DFT results

With r2SCAN+rVV10, we obtain for RbIBr3 [Pmmn] a R at λ = 450 nm of 41 %, a R at λ = 550 nm of 44 %, a R at λ = 633 nm of 45 % and a R at λ = 650 nm of 45 %. With r2SCAN+rVV10 with HSE06 band edges, we obtain for a Cl monovacancy (V_Cl) in C11H16Cl3N5Pd [P-1] (Wyckoff 2i, x = 0.33, y = 0.46, z = 0.28, at equilibrium with the decomposition phases) a defect formation energy E^f for a mid-gap Fermi level of 0.92 eV. Calculations on the vacancy–Ti complex (V_Ga–Ti_Ga) in monoclinic Ga2O3 with HSE06 yield a net spin moment at charge 0 of 2 μB and a net spin moment at charge -2 of 0 μB. Calculations on TlSe-type In0.5Ga0.5Se with HSE06 yield a computed bandgap of 0.11 eV. Calculations on Sr3TeO6 [P21/c] with r²SCAN yield an RMS atomic displacement (Sr, a axis, 298 K) of 0.087 Å, a root mean square displacement (RMSD) of Sr along the crystallographic b axis at 298 K of 0.084 Å, a root-mean-square displacement of strontium along the c axis at 298 K of 0.088 Å, an RMS atomic displacement (Te, a axis, 298 K) of 0.059 Å, a root mean square displacement (RMSD) of Te along the crystallographic b axis at 298 K of 0.058 Å and a root-mean-square displacement of tellurium along the c axis at 298 K of 0.058 Å. Calculations on KAuO [I4/mmm] with HISS yield a lowest optical-branch frequency at the BZ center (negative for an imaginary mode) of 41.75 1/cm. Calculations on Ca2Pd5Ge2 [P4/mmm] with r²SCAN yield an electric field gradient (EFG) Vzz at germanium nuclei of 4.23 ×10²¹ V/m², a ηQ(Ge) of 0.00, an absolute value of the nuclear quadrupole coupling constant of germanium of 20.0 MHz and a highest zero-field quadrupole resonance frequency of the Ge nuclei of 3.34 MHz. Calculations on HfSeH2 [R3m] with LDA yield a ΔHf of -0.94 eV per atom. Calculations on La4Pt3O8 [I4/mmm] with MGGAC yield a near-Fermi-level density of states (DOS, window half-width ≈ 0.4 eV) of 0.188 states/eV per atom. Calculations on the (110) face of Ba2MgUO6 [Fm-3m] with band alignment in G0W0 (on r2SCAN's bands) (remark: edges about 1.0 eV higher on a face of like energy) yield an IP (G0W0, most stable surface) of 7.30 eV and a G0W0 electron affinity of the most stable surface of 2.21 eV. With r²SCAN, we obtain for YMg7Cu5 [Imm2] a N(EF) of 0.45 per eV per atom. With dielectric-dependent PBE0, we obtain for the a-Al0.6Si0.4O1.7/GaAs interface (remark: a learned potential made the glass; this method failed its lab check) a computed Eg (insulator) of 8.140 eV. With r2SCAN + SOC, we obtain for Cs2CdGeS4 [Fddd] a SOC-induced valence-band spin splitting of 0.00 meV, a VB spin-splitting coefficient α of 0.00 eV Å, a SOC-induced conduction-band spin splitting of 0.00 meV and a SOC-induced spin-splitting parameter α (conduction band) of 0.00 eV Å. With r2SCAN+SOC, we obtain for IrAgCu2 [P4/mmm] a ΔHf of 0.16 eV per atom. Calculations on BaBi2ZrO6 [R-3] (at 1.5 GPa) with PET-OMat-S (machine-learned potential) yield an atomic volume of 17.6 Å³ per atom. Calculations on TlNdTe2 [R-3m] with r2SCAN+rVV10 yield an electric field gradient (EFG) Vzz at thallium nuclei of -2.22 ×10²¹ V/m², a ηQ(Tl) of 0.00, an electric field gradient (EFG) Vzz at tellurium nuclei of 3.01 ×10²¹ V/m² and a ηQ(Te) of 0.00.